DFT results

r2SCAN with HSE06 band edges predicts that a substitutional Li impurity at the Mg site in CaMg<sub>3</sub>SiN<sub>4</sub> (space group No. 88) (site 16f at 0.02 0.09 0.06) (remark: further charges may be stable) has a unpaired electrons (charge 0) of 1 and a unpaired electrons (charge -1) of 0.00.
GLLB-SC gives ZrSn2PtS8 (space group P3m1) a theoretical band gap of 1.49 eV.
r²SCAN predicts that MgAg<sub>5</sub>Au<sub>4</sub> (space group No. 2) has a volume of 17.4 Å³ per atom.
PBEsol gives Sn<sub>2</sub>Ge<sub>4</sub>Si<sub>3</sub>C<sub>3</sub> (space group No. 1) (remark: doubtful: it relaxed to a cell whose proportions differ from the given one's by over 8%) a formation energy of 0.59 eV per atom.
PBEsol gives Zr<sub>3</sub>GeO<sub>8</sub> (space group No. 121) (+1.6% uniaxial strain along [001], other dimensions held) an energy relative to the unstrained cell of 2.612 meV/atom and a uniaxial stress, positive in tension of 5.077 GPa.
a hydrogen-like model (on r2SCAN+rVV10's band mass) gives interstitial N in ZnTe (space group P6422) (remark: a hydrogen-like estimate) a defect's acceptor level, above the valence-band top of 0.02 eV and a defect's deepest level, from the nearer band edge of 0.02 eV.
r2SCAN with spin–orbit coupling predicts that hole-type charge carriers in cadmium monosulfide (space group No. 186) has a Seebeck coefficient at 600 K (doping 1e+18 per cm³) of 679 μV/K, a Seebeck coefficient at 600 K (doping 1e+19 per cm³) of 481 μV/K, a Seebeck coefficient at 600 K (doping 1e+20 per cm³) of 286 μV/K and a Seebeck coefficient at 600 K (doping 1e+21 per cm³) of 114 μV/K.
r2SCAN+D3(BJ) gives CdPSeS<sub>2</sub> (space group No. 12) a lowest optical phonon at the zone centre (negative if imaginary) of 26.13 cm⁻¹.